Simulation summary

r2SCAN+rVV10 run on Th6PtC4 in Cmcm, no. 63 (remark: without scattering by electrons; metallic, and in good metals electrons carry most of the heat; the lattice part leaves out scattering by electrons, so may be too high) finished: r2SCAN phonon thermal conductivity in the a direction at room temperature from Boltzmann transport theory = 4.67 W/m·K, lattice thermal cond. κ_latt ∥ b (T = 300 K, r2SCAN, Boltzmann eq.) = 2.62 W/m·K, κL,c(300 K) from DFT (r2SCAN) + phonon BTE = 2.28 W/m·K, directionally averaged lattice thermal conductivity κl at room temperature for a monoisotopic composition (Peierls–Boltzmann equation, r2SCAN) = 3.19 W/m·K, highest principal lattice thermal conductivity (LTC) at room temperature from an r2SCAN phonon BTE calculation = 4.67 W/m·K
r2SCAN run on Ca3YRh8 in R3m, no. 160 finished: average net Bader charge per Ca atom = 1.33 e, average net Bader charge per Y atom = 1.71 e, average net Bader charge per Rh atom = -0.71 e
HSE06+BSE run on K2Zr2O5 in C2/m, no. 12, on the lattice of K2Ti2O5 finished: binding energy E_bind of the lowest momentum-direct exciton = 1.282 eV, lowest bright exciton energy = 4.242 eV, reflectance (589 nm) = 9.552 %, real part of the complex refractive index at 589 nm = 1.895
PBEsol run on Rb2K2AgAuP2 in Pm, 2 + 2 superlattice finished: electron effective mass = 0.33 m0
BLYP+SOC run on Cu3Au-type PtNi3, no spin finished: near-Fermi-level density of states (DOS, window half-width ≈ 0.4 eV) = 1.942 states/eV per atom
r2SCAN run on Ca4Ni3Zn in Pmm2 finished: resistivity × MFP, worst axis = 53.3 ×10⁻¹⁶ Ω m²
PBEsol run on rutile tin dioxide in P42/mnm, no. 136, -1% biaxial strain in the (110) plane finished: wavenumber of the lowest-lying optical phonon at the Brillouin zone centre (negative if imaginary) = 87.86 cm⁻¹, lattice thermal conductivity (κxx + κyy + κzz)/3 at room temperature = 39.12 W/m·K, phonon thermal conductivity κph in the plane normal to c at room temperature = 32.68 W/m·K, c-axis component of the lattice thermal conductivity tensor at room temperature = 51.98 W/m·K, directionally averaged lattice thermal conductivity at room temperature without isotope scattering = 41.26 W/m·K [measured: unstrained SnO2 (P42/mnm): thermal conductivity = 30.3 W/(m K) (ceramic, 311 K, 98% SnO2, bulk density 6.62 g/cm3); unstrained SnO2 (rutile, P42/mnm): thermal conductivity = 55 W/(m K) (in the basal plane); unstrained SnO2 (tetragonal, P42/mnm): thermal conductivity = 51.4 W/(m K) (single crystal, along c, 298 K, laser flash)]
r2SCAN+U run on CaCoF4 in I4/mcm finished: electric field gradient Vzz at Ca = 0.117 ×10²¹ V/m², EFG asymmetry parameter η at the Ca site = 0.00, magnitude of the Ca quadrupole coupling constant = 0.115 MHz, highest nuclear quadrupole resonance frequency of calcium = 0.025 MHz, electric field gradient Vzz at Co = 7.69 ×10²¹ V/m², EFG asymmetry parameter η at the Co site = 0.07
r2SCAN run on SrMnGe2 in P21/m finished: magnetic moment = 0.0 μB/atom
OFR2 run on Ca2Ag3Ga in R-3m, no. 166 finished: near-Fermi-level density of states (DOS, window half-width ≈ 0.4 eV) = 0.492 states/eV per atom
r2SCAN+rVV10 run on Ba2NiZn in R3m finished: G = 6 GPa, modulus of elasticity in tension = 17 GPa
r2SCAN+rVV10 with HSE06 band edges run on TaS2/1L-BiOCl (remark: this method failed a lab check: a barrier's change between two contacts, against spectra) finished: Schottky barrier Φp = 2.155 eV
r2SCAN+rVV10 run on RbBaPaS4 in I4mm, no. 107 finished: volume per atom = 31 Å^3/atom
GW (G₀W₀@r2SCAN) run on potassium hydrogen selenite in P-1, no. 2 finished: calculated min. direct gap = 7.56 eV, Z(VBM) = 0.80, quasiparticle renormalization factor Z at the CBM = 0.83, calculated band gap with SOC = 7.35 eV, calculated lowest direct bandgap including spin-orbit interaction = 7.55 eV
HSE06 run on MgRh2Al in P4/mmm, no. 123 (remark: doubtful: it includes the strain energy of another functional's geometry) finished: enthalpy of formation = -1.1 eV per atom
r2SCAN run on Na3MnCr2Se6 in C2/m finished: calculated band-gap energy = 0.0 eV